DFT results

Crystal; Symmetry; Case; Theory; Longest Sn bond length in the first coordination shell [Å]; ΔV/V0 [%]
orthorhombic Sn3Si6C; Imm2; pressure: 4 GPa; DFT-r2SCAN; 2.532; -4.352